{"formula": "CdZr5", "sg": "P4/mmm", "xc": "r2SCAN", "ρ_ab (phonon-limited, 300 K) [uOhm cm]": 59.41, "phonon-limited resistivity along the c axis at 300 K [uOhm cm]": 94.29, "electron-phonon coupling parameter": 0.889, "conduction-electron mean free path at 300 K [nm]": 2.329}
{"formula": "AgAuBaMg2", "sg": "I4mm", "xc": "r2SCAN", "ρ_ab (phonon-limited, 300 K) [uOhm cm]": 13.27, "phonon-limited resistivity along the c axis at 300 K [uOhm cm]": 20.64, "electron-phonon coupling parameter": 0.284, "conduction-electron mean free path at 300 K [nm]": 11.68}
{"formula": "CaZn2GaSi", "sg": "I-4m2", "xc": "r2SCAN", "ρ_ab (phonon-limited, 300 K) [uOhm cm]": 11.17, "phonon-limited resistivity along the c axis at 300 K [uOhm cm]": 83.11, "electron-phonon coupling parameter": 0.403, "conduction-electron mean free path at 300 K [nm]": 11.18}